Q: What does r2SCAN give for the (110) surface of KH (Fm-3m) (ending in KH over KH)?
A: The outward relaxation of surface K atoms relative to the slab center is -0.11 Å and the outward relaxation of surface H atoms relative to the slab center is -0.16 Å.

Q: What does r2SCAN give for Cu2UP2 (P-3m1)?
A: The plasma frequency ωp is 1.98 eV, the Fermi velocity vF (rms) is 3.01 ×10⁵ m/s, the ρ0 × λ is 38.3 ×10⁻¹⁶ Ω m², the ωp,min is 0.31 eV, the maximum Drude plasma frequency is 2.42 eV and the electrical resistivity times electron mean free path (ρ·λ) for transport along the best axis is 25.7 ×10⁻¹⁶ Ω m².